WTi2 [No. 11] | r2SCAN | theoretical band gap with spin-orbit coupling: 0.00 eV
MoTe1.867O0.133 [P63/mmc], random alloy | HSE06 (remark: The cell didn't keep the structure that is given, since its atoms moved up to 0.9 Å from their sites, so its values are those of a distorted form) | theoretical band gap with spin-orbit coupling: 1.20 eV
Bi2InBaCs2 [No. 26] | r2SCAN+rVV10 | theoretical band gap with spin-orbit coupling: 0.00 eV
Y6Bi3As2Te [C2/m] | r2SCAN+rVV10 | theoretical band gap with spin-orbit coupling: 0.00 eV
Pt3PdSe8 [No. 166] | r2SCAN+rVV10 | theoretical band gap with spin-orbit coupling: 0.00 eV
ScHfN2 [P4/mmm] | r2SCAN | theoretical band gap with spin-orbit coupling: 0.00 eV
ZrSe0.333S2.667 [No. 11], chemically disordered alloy | HSE06 | theoretical band gap with spin-orbit coupling: 1.93 eV | theoretical least direct gap: 1.98 eV | theoretical gap bowing: 0.21 eV
Cu2Pt9W [No. 123] | r2SCAN | theoretical band gap with spin-orbit coupling: 0.00 eV
Al4PtRhSr2 [No. 38] | r2SCAN | theoretical band gap with spin-orbit coupling: 0.00 eV
La6Si2Te3Se [No. 12] | HSE06 | theoretical band gap with spin-orbit coupling: 0.00 eV
AgBa2Sb [No. 38] | HSE06 | theoretical band gap with spin-orbit coupling: 0.00 eV
Zn4NaSb3 [No. 194] | HSE06 | theoretical band gap with spin-orbit coupling: 0.05 eV
Ba4Nb1.5Ta0.5O9 [P63/m], random alloy | HSE06 | theoretical band gap with spin-orbit coupling: 5.22 eV | theoretical gap bowing: 0.22 eV
BiAu2Sb [No. 59] | r2SCAN+rVV10 | theoretical band gap with spin-orbit coupling: 0.00 eV
Sn3GaY4 [No. 25] | r2SCAN | theoretical band gap with spin-orbit coupling: 0.00 eV
SnMgSr [No. 186] | HSE06 | theoretical band gap with spin-orbit coupling: 0.00 eV
CdPt2LiH [No. 123] | r2SCAN | theoretical band gap with spin-orbit coupling: 0.00 eV
PtBiTe [No. 11] | HSE06 | theoretical band gap with spin-orbit coupling: 0.00 eV [experimental value: PtBiTe (pyrite type): band gap = 0 eV (a metal, no gap)]
AuAs2 [No. 205] | HSE06 | theoretical band gap with spin-orbit coupling: 0.00 eV
Bi2MgIrO6 [P21/c] | r2SCAN | theoretical band gap with spin-orbit coupling: 0.00 eV
Ga2O3 [No. 12] | dielectric-dependent hybrid r2SCAN | theoretical band gap with spin-orbit coupling: 5.51 eV [experimental value: Ga2O3 (monoclinic, C2/m): band gap = 4.9 eV]
TlNa2SbSe4 [No. 119] | HSE06 | theoretical band gap with spin-orbit coupling: 0.00 eV
Sc4TeSe2 [No. 63] | r2SCAN | theoretical band gap with spin-orbit coupling: 0.00 eV
Ta6SnSb [Pm-3] | r2SCAN | theoretical band gap with spin-orbit coupling: 0.00 eV
RuSn7Zr24O64 [No. 215] | HSE06 | theoretical band gap with spin-orbit coupling: 3.65 eV
Au5Pd6Zr [No. 65] | r2SCAN | theoretical band gap with spin-orbit coupling: 0.00 eV
BiSn2In [No. 59] | HSE06 | theoretical band gap with spin-orbit coupling: 0.00 eV
SrMo0.25Cr0.75O4 [I41/a], random alloy | HSE06 | theoretical band gap with spin-orbit coupling: 3.97 eV | theoretical least direct gap: 4.03 eV | theoretical gap bowing: 1.33 eV
IrCo2Hf6 [No. 71] | r2SCAN | theoretical band gap with spin-orbit coupling: 0.00 eV
NpU2K2S6 [No. 12] | r2SCAN+rVV10 | theoretical band gap with spin-orbit coupling: 0.00 eV
(GaxRh1−x)2O3 (x = 0.75) [No. 167], chemically disordered alloy | HSE06 | theoretical band gap with spin-orbit coupling: 3.50 eV
PtTeO3 [No. 62] | HSE06+D3 | theoretical band gap with spin-orbit coupling: 2.27 eV